According to GGA-PBEsol, a $\mathrm{Se_{Pb}}^{0}$ center (site 4 of 4) in Pb$_7$S$_4$Se$_3$ in C2/m, #12 (42-atom cell, chemical potentials of the pure elements) has a formation energy of 2.3 eV.
According to r2SCAN meta-GGA, Cs2NaAlI6 in P-3m1 has a calculated smallest direct gap of 2.344 eV.